Simulation summary

AsCsF₃I (C2/m, no. 12) / r2SCAN shifted to the HSE06 gap / RI at 589 nm (vibration direction 3° from a): 1.73 / refractive index nb at 589 nm: 1.88 / index of refraction at 589 nm almost perpendicular to the ab-plane: 1.89
Ac₂RbS₆U (R3, no. 146) / r2SCAN+rVV10 shifted to the HSE06 gap / ordinary-ray index of refraction at a wavelength of 589 nm: 2.32 / refractive index along the c axis at 589 nm: 2.30